First-principles data

| compound | symmetry | method | result |
|---|---|---|---|
| orthorhombic LaPt3In2 | Pnma | DFT (r2SCAN) | volume 20 A^3/atom |
| orthorhombic CoRh5Pt6 | Immm | DFT (r2SCAN) | electronic density of states N(E_F) with SO coupling 1.27 per eV per atom; binding energy per atom relative to free atoms (SOC included) 5.20 eV atom⁻¹ |
| orthorhombic Sr2Ga2Sn3 | Cmcm | DFT (r2SCAN) | volume 29 A^3/atom |
| orthorhombic Ca3Ag4Sn4 | Immm | DFT (r2SCAN) | ε_2 at 0.5 eV excluding the intraband (Drude) term 29; ε_2 at 0.75 eV excluding the intraband (Drude) term 19; ε_2 at 1 eV excluding the intraband (Drude) term 11; ε_2 at 1.25 eV excluding the intraband (Drude) term 12; ε_2 at 1.5 eV excluding the intraband (Drude) term 20; ε_2 at 2 eV excluding the intraband (Drude) term 20 |